Calculated properties

Task: estimate the DFT-r2SCAN result for SrNi6P2 in Cmmm.
Answer: ⟨V_Bader⟩(Sr) 18.1 Å³, ⟨V_Bader⟩(Ni) 11.6 Å³ and ⟨V_Bader⟩(P) 19.4 Å³

Q: What does DFT-r2SCAN give for hexagonal CaPdPt3B in P6/mmm, No. 191?
A: The ⟨V_Bader⟩(Ca) is 13.2 Å³, the ⟨V_Bader⟩(Pd) is 18.6 Å³, the ⟨V_Bader⟩(Pt) is 19.7 Å³ and the ⟨V_Bader⟩(B) is 6.1 Å³.

Q: What does r²SCAN+rVV10 give for monoclinic AgS2 in C2/m, No. 12?
A: The ⟨V_Bader⟩(Ag) is 16.7 Å³ and the ⟨V_Bader⟩(S) is 23.0 Å³.

Q: What does r²SCAN+U give for orthorhombic Sr2YFeO5 in Cmc21, No. 36?
A: The ⟨V_Bader⟩(Sr) is 16.2 Å³, the ⟨V_Bader⟩(Y) is 12.3 Å³, the ⟨V_Bader⟩(Fe) is 9.4 Å³ and the ⟨V_Bader⟩(O) is 15.0 Å³.

Q: What does r²SCAN+rVV10 give for scheelite-type NH4ReO4 in I41/a, No. 88?
A: The ⟨V_Bader⟩(N) is 15.6 Å³, the ⟨V_Bader⟩(H) is 2.5 Å³, the ⟨V_Bader⟩(Re) is 11.0 Å³ and the ⟨V_Bader⟩(O) is 17.5 Å³.

Task: estimate the DFT-r2SCAN result for NaTl-type LiGa.
Answer: ⟨V_Bader⟩(Li) 3.6 Å³ and ⟨V_Bader⟩(Ga) 25.8 Å³

Q: What does r²SCAN+rVV10 give for Pb3OSeS in P21/m?
A: The ⟨V_Bader⟩(Pb) is 25.1 Å³, the ⟨V_Bader⟩(O) is 13.8 Å³, the ⟨V_Bader⟩(Se) is 33.1 Å³ and the ⟨V_Bader⟩(S) is 26.6 Å³.

Q: What does DFT-r2SCAN give for hexagonal zirconium disilicide (ZrSi2) in P6222, No. 180?
A: The ⟨V_Bader⟩(Zr) is 13.8 Å³ and the ⟨V_Bader⟩(Si) is 18.1 Å³.

Q: What does DFT-r2SCAN give for Y5O4(TeO3)2Br3 in C2/m?
A: The ⟨V_Bader⟩(Y) is 13.0 Å³, the ⟨V_Bader⟩(Te) is 18.4 Å³, the ⟨V_Bader⟩(Br) is 35.0 Å³ and the ⟨V_Bader⟩(O) is 14.2 Å³.

Q: What does r²SCAN+U give for monoclinic Ba2Nd2Co4O11 in P2/m, No. 10?
A: The ⟨V_Bader⟩(Ba) is 21.2 Å³, the ⟨V_Bader⟩(Nd) is 15.5 Å³, the ⟨V_Bader⟩(Co) is 8.2 Å³ and the ⟨V_Bader⟩(O) is 11.9 Å³.

Q: What does DFT-r2SCAN give for tetragonal LaAu4Zn2 in I4/mmm, No. 139?
A: The ⟨V_Bader⟩(La) is 19.8 Å³, the ⟨V_Bader⟩(Au) is 21.7 Å³ and the ⟨V_Bader⟩(Zn) is 13.2 Å³.

Q: What does DFT-r2SCAN give for tetragonal TaMn5Al4 in P4/mmm, No. 123?
A: The ⟨V_Bader⟩(Ta) is 17.6 Å³, the ⟨V_Bader⟩(Mn) is 15.3 Å³ and the ⟨V_Bader⟩(Al) is 12.6 Å³.

Task: estimate the DFT-r2SCAN result for trigonal KIrBeH6 in P312, No. 149.
Answer: ⟨V_Bader⟩(K) 21.9 Å³, ⟨V_Bader⟩(Ir) 20.9 Å³, ⟨V_Bader⟩(Be) 2.0 Å³ and ⟨V_Bader⟩(H) 8.1 Å³

Task: estimate the r²SCAN+rVV10 result for Y5PtSb2 in Pnma.
Answer: ⟨V_Bader⟩(Y) 18.7 Å³, ⟨V_Bader⟩(Pt) 39.9 Å³ and ⟨V_Bader⟩(Sb) 41.6 Å³

Q: What does r²SCAN+U give for triclinic SrMgFe(PO4)2 in P-1, No. 2?
A: The ⟨V_Bader⟩(Sr) is 17.0 Å³, the ⟨V_Bader⟩(Mg) is 5.1 Å³, the ⟨V_Bader⟩(Fe) is 9.6 Å³, the ⟨V_Bader⟩(P) is 2.8 Å³ and the ⟨V_Bader⟩(O) is 14.7 Å³.

Q: What does DFT-r2SCAN give for TlCu3Se2 in C2/m?
A: The ⟨V_Bader⟩(Tl) is 30.1 Å³, the ⟨V_Bader⟩(Cu) is 12.7 Å³ and the ⟨V_Bader⟩(Se) is 25.0 Å³.

Q: What does DFT-r2SCAN give for monoclinic AcCrO4Cl in C2/m, No. 12?
A: The ⟨V_Bader⟩(Cr) is 7.2 Å³, the ⟨V_Bader⟩(Ac) is 22.1 Å³, the ⟨V_Bader⟩(Cl) is 33.3 Å³ and the ⟨V_Bader⟩(O) is 17.3 Å³.

Task: estimate the DFT-r2SCAN result for rhombohedral AgVCl6 in R-3, No. 148.
Answer: ⟨V_Bader⟩(Ag) 18.1 Å³, ⟨V_Bader⟩(V) 7.9 Å³ and ⟨V_Bader⟩(Cl) 26.0 Å³

Task: estimate the r²SCAN+rVV10 result for Ta6O13(TeO3)2 in P63/m.
Answer: ⟨V_Bader⟩(Ta) 8.9 Å³, ⟨V_Bader⟩(Te) 15.8 Å³ and ⟨V_Bader⟩(O) 13.4 Å³

Task: estimate the DFT-r2SCAN result for orthorhombic YAg7Zn5 in Imm2, No. 44.
Answer: ⟨V_Bader⟩(Y) 16.4 Å³, ⟨V_Bader⟩(Ag) 19.0 Å³ and ⟨V_Bader⟩(Zn) 14.1 Å³

Task: estimate the DFT-r2SCAN result for Au7Zn2Al in C2/c.
Answer: ⟨V_Bader⟩(Au) 19.7 Å³, ⟨V_Bader⟩(Zn) 11.1 Å³ and ⟨V_Bader⟩(Al) 6.1 Å³

Task: estimate the DFT-r2SCAN result for Sc3TaN4 in Cmmm.
Answer: ⟨V_Bader⟩(Sc) 8.7 Å³, ⟨V_Bader⟩(Ta) 10.9 Å³ and ⟨V_Bader⟩(N) 12.8 Å³

Task: estimate the r²SCAN+rVV10 result for orthorhombic AcSeCl in Pnma, No. 62.
Answer: ⟨V_Bader⟩(Ac) 23.7 Å³, ⟨V_Bader⟩(Se) 33.9 Å³ and ⟨V_Bader⟩(Cl) 24.4 Å³

Q: What does r²SCAN+U give for monoclinic Sr3ZnCoO6 in C2/c, No. 15?
A: The ⟨V_Bader⟩(Sr) is 15.7 Å³, the ⟨V_Bader⟩(Zn) is 10.4 Å³, the ⟨V_Bader⟩(Co) is 6.7 Å³ and the ⟨V_Bader⟩(O) is 12.9 Å³.

Q: What does DFT-r2SCAN give for Ni8IrS8 in Fm-3m?
A: The ⟨V_Bader⟩(Ni) is 11.0 Å³, the ⟨V_Bader⟩(Ir) is 16.4 Å³ and the ⟨V_Bader⟩(S) is 17.9 Å³.

Q: What does r²SCAN+rVV10 give for C7H3NO6U in P212121?
A: The ⟨V_Bader⟩(U) is 14.8 Å³, the ⟨V_Bader⟩(C) is 9.0 Å³, the ⟨V_Bader⟩(O) is 16.8 Å³, the ⟨V_Bader⟩(N) is 12.8 Å³ and the ⟨V_Bader⟩(H) is 6.2 Å³.

Task: estimate the DFT-r2SCAN result for trigonal Hf2Pd4ZnAl in P-3m1, No. 164.
Answer: ⟨V_Bader⟩(Hf) 14.1 Å³, ⟨V_Bader⟩(Pd) 21.1 Å³, ⟨V_Bader⟩(Zn) 13.4 Å³ and ⟨V_Bader⟩(Al) 8.2 Å³

Task: estimate the DFT-r2SCAN result for triclinic KGeH2 in P1, No. 1.
Answer: ⟨V_Bader⟩(K) 23.0 Å³, ⟨V_Bader⟩(Ge) 32.0 Å³ and ⟨V_Bader⟩(H) 11.7 Å³

Q: What does DFT-r2SCAN give for tetragonal Ba2PdGa7 in P-4m2, No. 115?
A: The ⟨V_Bader⟩(Ba) is 25.9 Å³, the ⟨V_Bader⟩(Pd) is 23.0 Å³ and the ⟨V_Bader⟩(Ga) is 20.8 Å³.

Q: What does DFT-r2SCAN give for Pd2Pt5P2 in P-1?
A: The ⟨V_Bader⟩(Pd) is 14.8 Å³, the ⟨V_Bader⟩(Pt) is 17.1 Å³ and the ⟨V_Bader⟩(P) is 11.0 Å³.

Q: What does DFT-r2SCAN give for CaYNi4Si4 in P4/mmm?
A: The ⟨V_Bader⟩(Ca) is 12.4 Å³, the ⟨V_Bader⟩(Y) is 14.3 Å³, the ⟨V_Bader⟩(Ni) is 14.3 Å³ and the ⟨V_Bader⟩(Si) is 16.3 Å³.

Task: estimate the DFT-r2SCAN result for hexagonal InTi4N2S in P-6m2, No. 187.
Answer: ⟨V_Bader⟩(In) 25.6 Å³, ⟨V_Bader⟩(Ti) 9.5 Å³, ⟨V_Bader⟩(N) 12.0 Å³ and ⟨V_Bader⟩(S) 18.3 Å³